First-principles data

1. Ba2Cu2USe6 in C2/m, No. 12: r2SCAN+rVV10 theoretical least direct gap with spin-orbit coupling 0.18 eV
2. MgAu4Al3 in I4/mmm, No. 139: DFT-r2SCAN volume 16 Å³/atom